First-principles data

orthorhombic ThRu₂P₂ [No. 62] by r2SCAN meta-GGA => volume of the conventional unit cell (Z = 4) 328.6 Å³, volume per atom 16.43 Å³
orthorhombic MnFe₂Pb₃ [No. 65] by DFT (PBEsol) => volume of the conventional unit cell 237.7 Å³, number of atoms in the cell 12, volume per atom 19.81 Å³
tetragonal Hf₂Ge [No. 140] by DFT-LDA => volume of the conventional unit cell 219.8 Å³, number of atoms in the cell 12
orthorhombic TiNb₃N₂ [No. 44] by AM05 => volume of the conventional unit cell 156.8 Å³, number of atoms in the cell 12
hexagonal Mo₂Ir₃Ni₃ [No. 187] by PET-OMat-S (machine-learned potential) => volume of the conventional unit cell (Z = 1) 107.6 Å³, volume per atom 13.45 Å³
MnP-type PtGe [No. 62] by MACE-MPA-0 (machine-learned potential) => volume of the conventional unit cell (8 atoms) 134.2 Å³, volume per atom 16.78 Å³
trigonal W₇Te₁₂S₁₄ [No. 143] by r²SCAN+rVV10 => volume of the conventional unit cell 833.6 Å³, number of atoms in the cell 33
tetragonal CsLiZnS₂ [No. 119] by r²SCAN+rVV10 => volume of the conventional unit cell 226.0 Å³, number of atoms in the cell 10, volume per atom 22.60 Å³
orthorhombic MgPb₂SSe₂ [No. 44] by HSE06 hybrid DFT => volume of the conventional unit cell (12 atoms) 306.2 Å³
tetragonal CeRhZn₂In₃ [No. 115] by DFT (PBEsol) => volume of the conventional unit cell (7 atoms) 146.3 Å³
trigonal Zn₂Pb₂SSe₃ [No. 156] by MACE-MPA-0 (machine-learned potential) => volume of the conventional unit cell 239.5 Å³, number of formula units Z 1
tetragonal Mg₃Hg₂S₅ [No. 119] by r²SCAN+rVV10 => volume of the conventional unit cell 473.0 Å³, number of formula units Z 2
rhombohedral La₃Pt₈Cu [No. 160] by r2SCAN meta-GGA => volume of the conventional unit cell (hexagonal axes) 691.9 Å³, number of atoms in the cell 36, volume per atom 19.22 Å³
Hg2SnSiAs4 [I-4] by SevenNet-0 (machine-learned potential) => volume of the conventional unit cell (16 atoms) 442.4 Å³, volume per atom 27.65 Å³
orthorhombic TaNb₂Ru₅ [No. 55] by PET-MAD-S 1.6 (machine-learned potential) => volume of the conventional unit cell 244.8 Å³, number of atoms in the cell 16
Sc2AgGe2 [P4/mbm] by r2SCAN meta-GGA => volume of the conventional unit cell 187.1 Å³, number of formula units Z 2